According to r²SCAN+rVV10, P63/mmc Cd(0001) on P42/nmc ZrO2(001) has a minimum distance across the interface d_min of 2.51 Å and an interface dipole of -0.11 eV. At the r²SCAN+rVV10 level, F-43m CuI(100) on F-43m GaSb(100), fit 2 shows a closest atomic contact across the interface of 2.48 Å. At the r²SCAN+rVV10 level, tantalum nitride (11-20) (P-62m) on top of tetragonal V3B2(100) shows a minimum distance across the interface d_min of 1.68 Å. According to r²SCAN+rVV10, C15 YNi2(110) on top of orthorhombic antimony selenide (100) has a minimum distance across the interface d_min of 2.29 Å and an interface dipole of -0.45 eV. According to r²SCAN+rVV10, cubic LuRh2(111) on top of X1-La2SiO5(010) has a minimum distance across the interface d_min of 2.11 Å and an interface dipole of 0.253 eV. According to r²SCAN+rVV10, Fm-3m Pt(111) on C2/m As2Te3(100) has a minimum distance across the interface d_min of 2.37 Å and an interface dipole of 1.32 eV. According to r²SCAN+rVV10, hexagonal hafnium(0001) on top of tetragonal lead chlorofluoride (001) has a minimum distance across the interface d_min of 2.59 Å and an interface dipole of -0.47 eV. At the r²SCAN+rVV10 level, fcc silver(111) on top of rhombohedral antimony telluride (0001) shows a minimum distance across the interface d_min of 2.78 Å and an interface dipole of 0.259 eV. At the r²SCAN+rVV10 level, Pm-3n Nb3Pt(100) on I-42d MgGeP2(001) shows a minimum distance across the interface d_min of 2.34 Å and an interface dipole of -0.219 eV. According to r²SCAN+rVV10, hexagonal palladium monotelluride (0001) on top of cubic LaRh2(111) has a minimum distance across the interface d_min of 2.53 Å and a ΔΦ (PdTe relative to LaRh2) of 1.54 eV. At the r²SCAN+rVV10 level, C49 zirconium disilicide (010) on top of hafnium oxide (010) (Pbca) shows a minimum distance across the interface d_min of 2.09 Å and an interface dipole of 0.40 eV. At the r²SCAN+rVV10 level, cubic LaRh2(110) on top of pyrochlore lanthanum zirconate (110) shows a minimum distance across the interface d_min of 2.13 Å and an interface dipole of 1.07 eV. According to r²SCAN+rVV10, α-Pt2Si(100) on top of cubic gallium antimonide (100) has a minimum distance across the interface d_min of 2.41 Å and an interface dipole of 1.24 eV. According to r²SCAN+rVV10, monoclinic Pd5B2(201) on top of tetragonal tellurium dioxide (101) has a minimum distance across the interface d_min of 1.31 Å and an interface dipole of -0.0220 eV. At the r²SCAN+rVV10 level, tetragonal yttrium disilicide (103) on top of monoclinic yttrium orthosilicate (11-1) shows a minimum distance across the interface d_min of 2.24 Å and an interface dipole of 1.77 eV. According to r²SCAN+rVV10, cubic cobalt monosilicide (100) on top of zircon-type gadolinium vanadate (110) has a minimum distance across the interface d_min of 1.72 Å and an interface dipole of -0.15 eV. At the r²SCAN+rVV10 level, bcc molybdenum(111) on top of monoclinic Ba2Bi2O5(10-1) shows a minimum distance across the interface d_min of 1.88 Å and an interface dipole of 2.20 eV. At the r²SCAN+rVV10 level, L12 HfIr3(100) on top of tetragonal Hg2GeSe4(001) shows a minimum distance across the interface d_min of 2.46 Å and an interface dipole of -0.12 eV. According to r²SCAN+rVV10, marcasite-type copper diselenide (010) on top of orthorhombic AlGaN2(100) [wurtzite (11-20)], lattice match 2 has a minimum distance across the interface d_min of 2.06 Å and an interface dipole of 0.0906 eV. At the r²SCAN+rVV10 level, fcc gold(100) on top of monoclinic lithium orthotantalate (001), lattice match 2 shows a minimum distance across the interface d_min of 2.48 Å and an interface dipole of 1.08 eV. According to r²SCAN+rVV10, P21/c Co2Al9(101) on R3m InSe(0001) has a minimum distance across the interface d_min of 2.28 Å and an interface dipole of -0.91 eV. According to r²SCAN+rVV10, trigonal SrMg2Bi2(10-11) on top of silica(101) (I-42d) has a minimum distance across the interface d_min of 1.96 Å. According to r²SCAN+rVV10, hexagonal AuSn(0001) on top of antifluorite potassium telluride (111) has a minimum distance across the interface d_min of 2.68 Å and an interface dipole of 2.04 eV. At the r²SCAN+rVV10 level, Pbcm CaNb2O4(100) on I-42d CuAlTe2(001) shows a minimum distance across the interface d_min of 2.64 Å and an interface dipole of -1.49 eV.